Simulation summary

* Cu$_2$O (Cmcm), (021)-oriented surface, terminated by a half-occupied layer of Cu over Cu and O: DFT-r2SCAN filled surface-state level above E$_v$ 0.37 eV, unoccupied surface-state depth (E$_c$ − E$_{ss}$) 0.24 eV, average surface stress (f$_{xx}$ + f$_{yy}$)/2 (positive in tension) 0.7 N/m
* Ca$_4$SiN$_4$ (P2$_1$/c), (100)-oriented surface, terminated by Ca over N: DFT-r2SCAN filled surface-state level above E$_v$ 0.24 eV, unoccupied surface-state depth (E$_c$ − E$_{ss}$) 0.49 eV, average surface stress (f$_{xx}$ + f$_{yy}$)/2 (positive in tension) 1.7 N/m
* CaMnTeO$_6$ (P312), (11$\bar{2}$1)-oriented surface, terminated by a half-occupied layer of O over a half-occupied layer of CaO$_2$, a half-occupied layer of O and MnTe: r2SCAN+U filled surface-state level above E$_v$ 1.22 eV, unoccupied surface-state depth (E$_c$ − E$_{ss}$) 0.50 eV, average surface stress (f$_{xx}$ + f$_{yy}$)/2 (positive in tension) 0.7 N/m
* RbPbIO$_6$ (P6$_3$22), (10$\bar{1}$2)-oriented surface, terminated by O over O: DFT-r2SCAN filled surface-state level above E$_v$ 1.41 eV, unoccupied surface-state depth (E$_c$ − E$_{ss}$) 0.49 eV, average surface stress (f$_{xx}$ + f$_{yy}$)/2 (positive in tension) -0.2 N/m
* CaAlO(BO$_3$) (Ccc2), (130)-oriented surface, terminated by O over O (out of 3 O), CaAl, AlO, O$_2$B, 2 O (out of 3 O), O and CaB: DFT-r2SCAN filled surface-state level above E$_v$ 1.32 eV, average surface stress (f$_{xx}$ + f$_{yy}$)/2 (positive in tension) -0.2 N/m
* Ba$_3$Sc$_4$O$_9$ (R$\bar{3}$), (02$\bar{2}$7)-oriented surface, terminated by Ba (out of Ba$_3$Sc$_4$O$_7$) over O, Ba$_2$Sc$_4$O$_7$ (out of Ba$_3$Sc$_4$O$_7$) and O: DFT-r2SCAN filled surface-state level above E$_v$ 0.25 eV, unoccupied surface-state depth (E$_c$ − E$_{ss}$) 1.22 eV, average surface stress (f$_{xx}$ + f$_{yy}$)/2 (positive in tension) 1.3 N/m
* Cs$_3$(B$_{12}$H$_{12}$)Br (R$\bar{3}$m), (11$\bar{2}$0)-oriented surface, terminated by a half-occupied layer of Cs over 2 H: DFT-r2SCAN filled surface-state level above E$_v$ 0.14 eV, average surface stress (f$_{xx}$ + f$_{yy}$)/2 (positive in tension) 0.0 N/m
* NaBr·2H$_2$O (P2$_1$/c), (010)-oriented surface, terminated by H (out of HO) over O (out of HO) and H: r2SCAN+rVV10 filled surface-state level above E$_v$ 0.17 eV, average surface stress (f$_{xx}$ + f$_{yy}$)/2 (positive in tension) 0.2 N/m